## intermetallic ScIr4Ga3 (P4/mmm)
DFT-r2SCAN results
interband ε2 at 3 eV: 18
interband ε2 at 5 eV: 12

## intermetallic Sc5Mg2Cu2Ag (P4/mbm)
DFT-r2SCAN results
interband ε2 at 0.5 eV: 57
interband ε2 at 0.75 eV: 42
interband ε2 at 1 eV: 28
interband ε2 at 1.25 eV: 22
interband ε2 at 1.5 eV: 18
interband ε2 at 2 eV: 13

## intermetallic ScNi4Ga2Al (R-3m)
DFT-r2SCAN results
interband ε2 at 0.5 eV: 38
interband ε2 at 0.75 eV: 19
interband ε2 at 1 eV: 13
interband ε2 at 1.25 eV: 14
interband ε2 at 1.5 eV: 17
interband ε2 at 2 eV: 14

## Ca2Ir2Si (C2/c)
DFT-r2SCAN results
interband ε2 at 0.5 eV: 20
interband ε2 at 0.75 eV: 29
interband ε2 at 1 eV: 31
interband ε2 at 1.25 eV: 19
interband ε2 at 1.5 eV: 18
interband ε2 at 2 eV: 13

## LaRh2GaSb (lanthanum rhodium gallium antimonide) (P4/nmm)
DFT-r2SCAN results
interband ε2 at 3 eV: 9.9
interband ε2 at 5 eV: 7.1

## MnCr2IrO8 (manganese chromium iridium oxide) (Cmmm)
r2SCAN+U results
interband ε2 at 0.5 eV: 15
interband ε2 at 0.75 eV: 6.1
interband ε2 at 1 eV: 5.9
interband ε2 at 1.25 eV: 9.8
interband ε2 at 1.5 eV: 8.0
interband ε2 at 2 eV: 6.2

## intermetallic Sr2Ag3Al (Cm)
DFT-r2SCAN results
interband ε2 at 0.5 eV: 87
interband ε2 at 0.75 eV: 61
interband ε2 at 1 eV: 34
interband ε2 at 1.25 eV: 25
interband ε2 at 1.5 eV: 24
interband ε2 at 2 eV: 15

## BaCaInN (barium calcium indium nitride) (Cmcm)
r2SCAN+rVV10 results
interband ε2 at 0.5 eV: 22
interband ε2 at 0.75 eV: 3.6
interband ε2 at 1 eV: 5.7
interband ε2 at 1.25 eV: 6.1
interband ε2 at 1.5 eV: 6.8
interband ε2 at 2 eV: 10